Formula; Symmetry; Theory; Remark; Highest zone-center phonon [cm⁻¹]
Mn(AsF6)2; I-42d, No. 122; r2SCAN+U; without LO-TO splitting; 764
Zr2PdN; P63/mmc; PET-MAD-S 1.6 (machine-learned potential); without LO-TO splitting; 487